First-principles data

When Eu2Mg3H10 (C2/m) is calculated with r2SCAN, the electron effective mass m* is 0.69 m_0.
When C24H24F6PS16 (#2) is calculated with r2SCAN+rVV10, the n(C 2p) per atom summed over filled states is 2.6, the centre of gravity of the occupied C 2p states with respect to the Fermi energy is -6.45 eV, the n(H 1s) per atom summed over filled states is 0.6, the centre of gravity of the occupied H 1s states with respect to the Fermi energy is -6.45 eV, the n(P 3p) per atom summed over filled states is 0.8 and the centre of gravity of the occupied P 3p states with respect to the Fermi energy is -9.63 eV.
When F4 Ga1 In1 (#15) is calculated with r2SCAN shifted to the HSE06 gap, the direct absorption edge (α = 1 μm⁻¹) is 3.90 eV, the calculated energy difference ΔE (absorption onset minus band gap) is 0.36 eV, the direct absorption edge (α = 10 μm⁻¹) is 4.32 eV, the direct-transition absorption coefficient α(589 nm) is 0.00 per μm and the photovoltaic efficiency limit of a 0.5 μm film from direct optical transitions is 0.1 %.
We ran HSE12 on O5 V1 W1 (#1) and found that its calculated band gap E_g is 2.16 eV.
When TaNb2N3 (Amm2) is calculated with HSE06, the formation enthalpy is -1.29 eV/atom.
When Co1 Cu2 Pd1 (#187) (pair: Cu Pd) is calculated with a learned potential, the lowest two-atom swap energy from a machine-learned potential (MLIP-relaxed cells, no DFT relaxation) is -0.43 eV and the energy above the parent crystal of the most favorable other chemical ordering, from a machine-learning interatomic potential in cells optimized by it and not by DFT (smallest cells, or any if clearly below the parent) is -59 meV atom⁻¹.
When zinc selenogallate (ZnGa2Se4) (#227) is calculated with CHGNet 0.3.0 (machine-learned potential), the V/N is 22.3 Å3/atom.
We ran r2SCAN on Au3 In2 Li3 (#160) and found that its colour parameter L* is 85, its color coordinate a* is -1, its b* coordinate in CIELAB colour space is 1 and its CIELAB chroma C* is 1.
We ran r2SCAN on Mn1 Ni4 Pt4 (#139) and found that its K_0 is 216 GPa.
We ran r2SCAN on Te1 Ti3 (#82) and found that its d ln μ/d ln V of the magnetic moment μ is 4.72 and its bulk modulus under hydrostatic loading is 116 GPa.
We ran r2SCAN with HSE06 band edges on potassium-site barium (Ba_K) in KTP-type KSnO(PO4) (site 4a: 0.13 0.78 0.26) (remark: further charges may be stable) and found that its unpaired electron number in the q = +1 state is 0.00 and its unpaired electron number in the q = 0 state is 1.
When Sb1 Se2 (#12) is calculated with HSE06, the calculated E_g (direct) is 1.29 eV.
We ran r2SCAN on La1 N4 Th1 V1 (#63) and found that its formation enthalpy is -1.55 eV/atom.
We ran r2SCAN on MnFeAl (P4/nmm) and found that its maximum magnetic moment on an individual atom is 3.55 μB, its saturation magnetization is 0.00 T, its absolute spin polarisation at the Fermi level is 0.00 % and its energetic preference for ferromagnetism over the lowest-lying alternative ordering is -5 meV per magnetic atom.
When Gd1 La1 O8 P2 (#119) is calculated with r2SCAN, the separation of the valence-band edges of the two spin channels is 0.00 eV.
We ran r2SCAN on Pt3 Si5 Sr2 (#72) and found that its K_0 is 119 GPa.
We ran HSE06 on C2 Ge1 Si2 Sn5 (#8) and found that its D(E) averaged from about 0.4 eV below to about 0.4 eV above E_F is 0.052 states/eV per atom and its mixing energy relative to Sn5GeSi4 and Sn5GeC4 in the Imm2 structure is 73.43 meV atom⁻¹.
We ran PET-OMat-S (machine-learned potential) on Na3InCl6 (R3) (remark: without LO-TO splitting) and found that its highest phonon wavenumber at q = 0 (without LO–TO splitting) is 253 cm-1.
When Ag1 Cu1 La2 (#38) is calculated with r2SCAN+D3(BJ)-ATM+SOC, the D(E) averaged from about 0.2 eV below to about 0.2 eV above E_F is 0.840 states/eV per atom and the ⟨v_F⟩ is 2.879 10⁵ m/s.
When Ga3 Ge1 Y3 (#44) is calculated with r2SCAN, the net spin moment is 0.09 μB per atom.
When Pt2AgGe4 (C2/m) is calculated with r2SCAN, the plasma frequency ω_p is 5.35 eV, the √⟨v_F²⟩ is 7.85 ×10⁵ m/s, the ρ_0 × λ is 13.9 ×10⁻¹⁶ Ω m², the smallest intraband plasma frequency is 3.79 eV, the Drude plasma energy (maximum over directions) is 5.99 eV and the product of resistivity and electron mean free path along the most favourable axis is 11.3 ×10⁻¹⁶ Ω m².
When Cu1 P1 S3 (#136) is calculated with r2SCAN (remark: without LO-TO splitting), the highest phonon wavenumber at q = 0 (without LO–TO splitting) is 572 cm-1.
We ran r2SCAN+rVV10 with HSE06 band edges on an interstitial hydrogen atom (H_i) in Ba1 Ca1 Te4 (#125) (at the defect's most favorable μ limit) (remark: further charges may be stable) and found that its formation energy ΔE_f with the Fermi level at the center of the bandgap is 1.80 eV.
We ran r2SCAN on La6 Ni1 Rh2 (#14) and found that its orbital-resolved DOS at E_F for La 5d (eV⁻¹ per La atom) is 1.13, its orbital-resolved DOS at E_F for La 4f (eV⁻¹ per La atom) is 0.10, its orbital-resolved DOS at E_F for Ni 3d (eV⁻¹ per Ni atom) is 0.24 and its orbital-resolved DOS at E_F for Rh 4d (eV⁻¹ per Rh atom) is 0.21.
When WGa2SbO8 (Cmmm) is calculated with MACE-MPA-0 (machine-learned potential), the V/N is 11.3 Å3/atom.
When Ag1 Pb1 Y1 (#194) is calculated with PBEsol, the formation enthalpy is -0.42 eV/atom.
When Bi4 Te7 V1 (#164) is calculated with r2SCAN+rVV10, the net spin moment is 0.25 μB per atom.
We ran r2SCAN on Al2 Ge1 Si3 W3 (#5) and found that its (ρλ)_max (worst transport axis) is 31.3 ×10⁻¹⁶ Ω m².
We ran r2SCAN on Al3 Ir2 Ni1 Ti2 Zr1 (#38) and found that its second-order elastic constant C44 is 82.2 GPa, its second-order elastic constant C55 is 112 GPa and its second-order elastic constant C66 is 104 GPa.
When Ge1 Hg2 S4 (#82) is calculated with r2SCAN shifted to the HSE06 gap, the calculated energy difference ΔE (absorption onset minus band gap) is 0.03 eV, the direct absorption edge (α = 10 μm⁻¹) is 3.03 eV, the direct-transition absorption coefficient α(589 nm) is 2.3 per μm and the photovoltaic efficiency limit of a 0.5 μm film from direct optical transitions is 21.4 %.
We ran HSE06 on Ac1 Np1 O8 Pa2 (#119) and found that its calculated band gap E_g is 1.11 eV.
We ran r2SCAN+rVV10 on Pnma Ca3SiO(001) deposited on F-43m InSb(110) and found that its work of separation W_sep is 1.25 J m⁻², its minimum interfacial distance is 2.77 angstrom and its interfacial dipole energy is -2.16 eV.